Computed values

C15 ZrCo2
functional: PBEsol
B0: 207 GPa
lab value: bulk modulus = 153 GPa